{"formula": "Na3AsS3", "sg": "P213", "xc": "r2SCAN meta-GGA", "largest squared electromechanical coupling factor for thickness-shear vibration [%]": 0.7, "maximum effective transverse piezoelectric coefficient e_31,f [C m⁻²]": 0.10, "max. energy harvesting FoM [GPa]": 0.11}
{"formula": "Cd2STe", "sg": "P-4m2", "xc": "r2SCAN+rVV10 and r2SCAN", "largest squared electromechanical coupling factor for thickness-shear vibration [%]": 1.7, "maximum effective transverse piezoelectric coefficient e_31,f [C m⁻²]": 0.21, "max. energy harvesting FoM [GPa]": 0.46}
{"formula": "Bi2O5Te", "sg": "Aem2", "xc": "r2SCAN+rVV10 and r2SCAN", "largest squared electromechanical coupling factor for thickness-shear vibration [%]": 10.1, "maximum effective transverse piezoelectric coefficient e_31,f [C m⁻²]": 0.66, "max. energy harvesting FoM [GPa]": 2.4}
{"formula": "CH3LiO3", "sg": "Pna21", "xc": "r2SCAN+rVV10 and r2SCAN", "largest squared electromechanical coupling factor for thickness-shear vibration [%]": 3.7, "maximum effective transverse piezoelectric coefficient e_31,f [C m⁻²]": 0.18, "max. energy harvesting FoM [GPa]": 0.91}
{"formula": "In2S3TeZn", "sg": "P1", "xc": "r2SCAN+rVV10 and r2SCAN", "largest squared electromechanical coupling factor for thickness-shear vibration [%]": 3.2, "maximum effective transverse piezoelectric coefficient e_31,f [C m⁻²]": 0.29, "max. energy harvesting FoM [GPa]": 0.9}
{"formula": "AlCuLa2S5", "sg": "Cmc21", "xc": "r2SCAN meta-GGA", "largest squared electromechanical coupling factor for thickness-shear vibration [%]": 3.1, "maximum effective transverse piezoelectric coefficient e_31,f [C m⁻²]": 0.85, "max. energy harvesting FoM [GPa]": 3.6}
{"formula": "AsBaO6Sb", "sg": "P312", "xc": "r2SCAN meta-GGA", "largest squared electromechanical coupling factor for thickness-shear vibration [%]": 1.2, "maximum effective transverse piezoelectric coefficient e_31,f [C m⁻²]": 0.38, "max. energy harvesting FoM [GPa]": 1.5}
{"formula": "HgZnSeS", "sg": "R3m", "xc": "r2SCAN+rVV10 and r2SCAN", "largest squared electromechanical coupling factor for thickness-shear vibration [%]": 5.5, "maximum effective transverse piezoelectric coefficient e_31,f [C m⁻²]": 0.50, "max. energy harvesting FoM [GPa]": 1.9}
{"formula": "BaSrZn2O2Te2", "sg": "P3m1", "xc": "r2SCAN meta-GGA", "largest squared electromechanical coupling factor for thickness-shear vibration [%]": 3.8, "maximum effective transverse piezoelectric coefficient e_31,f [C m⁻²]": 0.28, "max. energy harvesting FoM [GPa]": 0.79}
{"formula": "alpha-quartz-type FeO4P", "xc": "r2SCAN+U and HSE06", "largest squared electromechanical coupling factor for thickness-shear vibration [%]": 2.2, "maximum effective transverse piezoelectric coefficient e_31,f [C m⁻²]": 0.17, "max. energy harvesting FoM [GPa]": 0.54}
{"formula": "Ti2Ni2InBi", "sg": "I-42d", "xc": "r2SCAN meta-GGA", "largest squared electromechanical coupling factor for thickness-shear vibration [%]": 4.5, "maximum effective transverse piezoelectric coefficient e_31,f [C m⁻²]": 1.07, "max. energy harvesting FoM [GPa]": 4.0}
{"formula": "MgGaAlS4", "sg": "I-4", "xc": "r2SCAN meta-GGA", "largest squared electromechanical coupling factor for thickness-shear vibration [%]": 2.4, "maximum effective transverse piezoelectric coefficient e_31,f [C m⁻²]": 0.28, "max. energy harvesting FoM [GPa]": 1.2}
{"formula": "Cu2GeMnS4", "sg": "I-42m", "xc": "r2SCAN and HSE06", "largest squared electromechanical coupling factor for thickness-shear vibration [%]": 0.5, "maximum effective transverse piezoelectric coefficient e_31,f [C m⁻²]": 0.14, "max. energy harvesting FoM [GPa]": 0.28}
{"formula": "BO2SeY", "sg": "Cmc21", "xc": "r2SCAN meta-GGA", "largest squared electromechanical coupling factor for thickness-shear vibration [%]": 0.0, "maximum effective transverse piezoelectric coefficient e_31,f [C m⁻²]": 0.07, "max. energy harvesting FoM [GPa]": 0.1}
{"formula": "KNdS4Si", "sg": "P21", "xc": "r2SCAN+rVV10 and r2SCAN", "largest squared electromechanical coupling factor for thickness-shear vibration [%]": 2.7, "maximum effective transverse piezoelectric coefficient e_31,f [C m⁻²]": 0.27, "max. energy harvesting FoM [GPa]": 0.92}
{"formula": "As4BeCdSn2", "sg": "I-42m", "xc": "r2SCAN+rVV10 and r2SCAN", "largest squared electromechanical coupling factor for thickness-shear vibration [%]": 0.0, "maximum effective transverse piezoelectric coefficient e_31,f [C m⁻²]": 0.09, "max. energy harvesting FoM [GPa]": 0.1}
{"formula": "LaMnNbO6Sr", "sg": "Pc", "xc": "r2SCAN+U and HSE06", "largest squared electromechanical coupling factor for thickness-shear vibration [%]": 0.7, "maximum effective transverse piezoelectric coefficient e_31,f [C m⁻²]": 0.42, "max. energy harvesting FoM [GPa]": 0.66}
{"formula": "Al2Ca2O7Si", "sg": "P21", "xc": "r2SCAN meta-GGA", "largest squared electromechanical coupling factor for thickness-shear vibration [%]": 2.2, "maximum effective transverse piezoelectric coefficient e_31,f [C m⁻²]": 0.52, "max. energy harvesting FoM [GPa]": 2.9}
{"formula": "MoSeTe", "sg": "R3m", "xc": "r2SCAN+rVV10 and r2SCAN", "largest squared electromechanical coupling factor for thickness-shear vibration [%]": 4.3, "maximum effective transverse piezoelectric coefficient e_31,f [C m⁻²]": 0.72, "max. energy harvesting FoM [GPa]": 3.0}
{"formula": "BiLuO3", "sg": "R3c", "xc": "r2SCAN meta-GGA", "largest squared electromechanical coupling factor for thickness-shear vibration [%]": 45.7, "maximum effective transverse piezoelectric coefficient e_31,f [C m⁻²]": 4.72, "max. energy harvesting FoM [GPa]": 45.3}
{"formula": "CaO4Y", "sg": "Cm", "xc": "r2SCAN and HSE06", "largest squared electromechanical coupling factor for thickness-shear vibration [%]": 1.2, "maximum effective transverse piezoelectric coefficient e_31,f [C m⁻²]": 0.39, "max. energy harvesting FoM [GPa]": 1.7}
{"formula": "AsLiO4Rb2", "sg": "Cmc21", "xc": "r2SCAN meta-GGA", "largest squared electromechanical coupling factor for thickness-shear vibration [%]": 0.6, "maximum effective transverse piezoelectric coefficient e_31,f [C m⁻²]": 0.10, "max. energy harvesting FoM [GPa]": 0.16}
{"formula": "Bi12O20Si", "sg": "I23", "xc": "r2SCAN meta-GGA", "largest squared electromechanical coupling factor for thickness-shear vibration [%]": 18.1, "maximum effective transverse piezoelectric coefficient e_31,f [C m⁻²]": 1.96, "max. energy harvesting FoM [GPa]": 9.5}
{"formula": "NbNiGa", "sg": "F-43m", "xc": "r2SCAN meta-GGA", "largest squared electromechanical coupling factor for thickness-shear vibration [%]": 0.0, "maximum effective transverse piezoelectric coefficient e_31,f [C m⁻²]": 0.13, "max. energy harvesting FoM [GPa]": 0.05}